## intermetallic Fe7Pt (space group No. 229)
r²SCAN results
volume of the unit cell: 197.9 Å³
number of formula units Z: 2
volume per atom: 12.37 Å³

## Na5P3O10·6H2O (space group No. 2)
r2SCAN+rVV10 results
volume of the unit cell (72 atoms): 731.5 Å³

## tetragonal silver indium diselenide
revTPSS results
volume of the unit cell: 448.5 Å³
number of formula units Z: 4

## Bi3ThO4F5 (space group No. 11)
r²SCAN results
volume of the unit cell: 406.9 Å³
number of formula units Z: 2

## K3RuH7 (space group Fmm2)
r²SCAN results
volume of the unit cell (Z = 4): 599.3 Å³

## HfNCl (space group Pmmn)
PET-OMat-S+D3(BJ) (machine-learned potential) results
volume of the unit cell (Z = 2): 114.5 Å³
volume per atom: 19.08 Å³

## titanium molybdenum tantalum oxide TiMoTaO6 (space group No. 163)
r²SCAN results
volume of the unit cell: 202.9 Å³
number of formula units Z: 2
volume per atom: 11.27 Å³

## intermetallic AgNbWAl9 (space group No. 42)
HSE06 results
volume of the unit cell (48 atoms): 756.8 Å³

## copper aluminum tin selenide CuAlSnSe4 (space group No. 82)
AM05 results
volume of the unit cell: 347.7 Å³
number of formula units Z: 2
volume per atom: 24.84 Å³

## neodymium aluminium borate (NdAl3(BO3)4) (space group No. 155)
r²SCAN results
volume of the unit cell (hexagonal axes, Z = 3): 552.0 Å³
volume per atom: 9.200 Å³

## Na2SnBrI3 (space group No. 107)
N12 results
volume of the unit cell (Z = 2): 606.1 Å³
volume per atom: 43.29 Å³

## platinum copper tin germanide Pt3CuSnGe3 (space group No. 6)
r2SCAN+rVV10 results
volume of the unit cell: 134.2 Å³
number of atoms in the cell: 8
volume per atom: 16.77 Å³